| Compound | Symmetry | Case | Method | Bandgap calculated with spin–orbit coupling (SOC) [eV] | Computed min. direct E_g (sampled k-points) [eV] | Computed E_g bowing factor [eV] | E_g bowing b including spin-orbit effects [eV] |
|---|---|---|---|---|---|---|---|
| AlSb0.109As0.891 | F-43m | statistically disordered mixed crystal | HSE | 1.89 | 2.68 | 1.17 | 1.22 |